Ca5Mn8O13 (R3m); r²SCAN+U shifted to the HSE06 gap; long-wavelength index of refraction: 1.98; ε∞: 3.92; refractive index at 589 nm: 2.03; static electronic birefringence: 0.015; 589 nm birefringence: 0.019; Abbe number Vd: 29
Ba4Sn (I4/m); r²SCAN+SOC; formation energy: -0.36 eV atom⁻¹
CuHg2AlSe4 (I-42m); r²SCAN+rVV10; shear modulus: 18 GPa; tensile modulus: 50 GPa
CsAu3In6 (R-3m); r²SCAN; calculated bandgap: 0.00 eV